DFT results

* Li2SbTe5 (P4/mmm, no. 123), wavelength: 800, thickness: 10: DFT (PBEsol) polarised reflectance contrast ΔR at 800 nm 4 points